Crystal	Theory	Conduction-band effective mass [mₑ]	measured
cuprite (dicopper oxide)	LDA (VWN)	0.95	electron mass 1 m_e